When Y substituting for Zr in monoclinic zirconia (P2₁/c) is calculated with PBE0, the transition level ε(0/-1) measured from the VBM is 0.86 eV.
We ran r2SCAN+rVV10 on orthorhombic La₃Sb₂As (Immm) and found that its modulus of the arsenic nuclear quadrupole coupling e²Qq/h is 15.5 MHz and its highest ν_NQR(As) is 7.81 MHz.
When tetragonal lithium nitride hydride (Li₄NH) (I4₁/a) is calculated with r2SCAN, the linear pressure coefficient of Eg is -15.7 meV/GPa, the calculated slope of Eg versus the natural logarithm of volume is 0.74 eV, the calculated derivative of the smallest direct gap with respect to ln V is 0.72 eV and the bulk modulus is 46.9 GPa.
We ran r2SCAN on Pr4O4(PO4)Cl (Pmn21) and found that its EFG Vzz (P) is 0.98 ×10²¹ V/m², its EFG asymmetry parameter η at the P site is 0.58, its EFG Vzz (Cl) is -4.39 ×10²¹ V/m², its EFG asymmetry parameter η at the Cl site is 0.73, its modulus of the chlorine nuclear quadrupole coupling e²Qq/h is 8.67 MHz and its highest ν_NQR(Cl) is 4.70 MHz.
When monoclinic Zn₂Si₂AsP₃ (C2) is calculated with HSE06, the ε_inf is 9.21, the refractive index is 3.03, the Δn is 0.019, the normal-incidence reflectance below the band gap is 0.254 and the αe is 27.3 Å³ per formula unit.
When hexagonal ordered Zr₂In₀.₅Al₀.₅N (P6̄m2) is calculated with r2SCAN, the formation energy from the elements is -1.21 eV per atom.
We ran PBEsol+DMFT on Co2Pt (C2/m) and found that its highest long-lived on-site d-electron moment in the paramagnetic (PM) phase is 1.015 μ_B, its largest instantaneous d-shell magnetic moment is 1.709 μ_B and its quasiparticle mass enhancement is 2.445.
When rhombohedral palladium monotelluride (PdTe) (R3m) is calculated with HSE06, the lowest optical-branch frequency at the BZ center (negative for an imaginary mode) is 78.04 cm^-1.
We ran AM05 on chromium aluminum carbide MAX phase and found that its spin contribution to the Cr magnetic moment is 0.00 μ_B and its spin contribution to the C magnetic moment is 0.00 μ_B.
When tetragonal Fe₃Al₅ (P4/mmm) (double counting: fixed, bands: pbesol, kelvin: 600) is calculated with PBEsol+DMFT at 600 K with a fixed double counting, paramagnetic, the DMFT spectral gap in the paramagnetic state is 0.0 eV, the m*/m_band (DMFT) is 1.45, the Sommerfeld coefficient γ per formula unit from DMFT is 17.4 mJ/(mol K²), the largest persistent on-site moment along one axis in the paramagnetic DMFT solution is 0.33 μ_B and the largest DMFT instantaneous local moment m_inst along the spin quantisation axis is 1.65 μ_B.
When Si3N4 (P31c) is measured, the refractive index is 2.1 (α, single crystal). We ran an independent-particle absorption spectrum (r2SCAN, shifted to HSE06's gap) on alpha-Si3N4 (P31c) (gap: HSE06, wavelength: 589, thickness: 500) and found that its calculated absorption onset offset E_onset − Eg is 0.43 eV, its optical constant n at 589 nm is 1.98 and its 589 nm birefringence is 0.011.
We ran r2SCAN+rVV10 on Fd3̄m Ge(110) deposited on I4̄2d CuInSe₂(110) and found that its interface separation work (W_sep) is 1.53 J m-2, its min. cross-interface atomic distance is 2.34 angstrom and its interface dipole barrier is 0.04 eV.
In experiments on Ba4Si23 (Pm-3n), the bulk modulus is 67 GPa (Type I clathrate, neutron diffraction). When type-I clathrate Ba₄Si₂₃ is calculated with r2SCAN, the modulus of rigidity is 43.4 GPa, the Young's modulus (Y) is 111 GPa, the Poisson ratio (ν) is 0.27, the density ρ is 3.58 g/cc, the bulk modulus is 81.2 GPa and the universal elastic anisotropy index is 0.06.
We ran r2SCAN on rhombohedral AlSiP (R3m) and found that its electron effective mass m* is 0.35 m_e.
We ran r2SCAN with HSE06 band edges on the Ag self-interstitial in hexagonal Ag₂HfF₆ (P6̄2m) and found that its zero-phonon energy for hole capture at a centre of charge -1 is 3.29 eV, its Franck-Condon shift dFC for capture of a hole by a center of charge -1 is 0.80 eV, its average phonon energy ⟨ħω⟩ for hole trapping at a defect of charge -1 is 37 meV, its S (Huang–Rhys, lower bound) for h⁺ capture at q = -1 is 21.7, its classical barrier ΔEb for non-radiative hole capture in the -1 charge state is 1.94 eV and its luminescence band maximum for radiative capture of a hole by the defect with charge -1 is 2.49 eV.
When trigonal Zr₆ON (P3̄1c) is calculated with r2SCAN, the formation energy from the elements is -1.28 eV per atom.
When monoclinic ordered AgBSe₁.₅S₀.₅ (C2) is calculated with HSE06, the average volume per atom is 18.3 Å^3/atom.
When tetragonal ordered ZnSn₀.₅Si₀.₅As₂ (I4̄2m) is calculated with HSE06, the average volume per atom is 23.4 Å^3/atom.
When rutile MoO2 (P42/mnm) is calculated with r2SCAN+U, the modulus of rigidity is 100 GPa and the Young's modulus (Y) is 263 GPa.
When orthorhombic DyRhSi (Pnma) is calculated with isotropic Eliashberg theory in r2SCAN, the isotropic Migdal–Eliashberg critical temperature is 0.4 K.
We ran HSE06+BSE on tetragonal SrLi₂O₂ (I4₁/amd) and found that its binding energy Eb of the lowest-energy direct exciton is 0.676 eV, its energy of the lowest optically active exciton is 4.132 eV and its n at 589 nm including e–h interaction is 1.930.
When orthorhombic CaPt₅Ga₂ (Immm) is calculated with r2SCAN, the modulus of the gallium nuclear quadrupole coupling e²Qq/h is 28.5 MHz and the highest ν_NQR(Ga) is 16.2 MHz.
When interstitial H in HgSc2F6 (Fd-3m) is calculated with r2SCAN+rVV10, against HSE06's band edges, the defect donor level below the conduction band edge is 2.68 eV, the EA − EV is 1.78 eV, the ionization energy of the deepest defect level, measured from the nearer band edge is 1.78 eV and the H⁺ interstitial formation energy at the valence band edge is 0.47 eV.
We ran r2SCAN+rVV10 on rhombohedral Rh(SH)S (R3m) and found that its energy above hull (E_hull) is 56 meV atom⁻¹, its cohesive energy per atom is 3.99 eV per atom and its density ρ is 4.34 g/cc.